- TaSi5C6 (P3m1): GGA-PBEsol volume of the unit cell (12 atoms) 131.4 Å³
- B20 rhenium monosilicide: r²SCAN conventional cell volume 108.4 Å³, number of atoms in the cell 8
- HfSi2 (hafnium disilicide) (Fddd): PET-MAD-S 1.6 (machine-learned potential) cell volume V 383.8 Å³, number of formula units Z 8
- C16H4Cl4N4 (P-1): r²SCAN+D3(BJ) unit cell volume (28 atoms) 350.4 Å³
- Ga2Se3 (gallium(III) selenide) (R-3m): PBE+D3(BJ) unit-cell volume (hexagonal axes, Z = 3) 317.5 Å³
- half-Heusler RhTiSb: vdW-DF volume of the unit cell 244.1 Å³, number of atoms in the cell 12
- Sn8Ni7Mg9 (F-43m): r²SCAN cell volume V (Z = 4) 1861 Å³
- rock-salt cesium chloride (Fm-3m): DFT-LDA volume of the unit cell (Z = 4) 305.4 Å³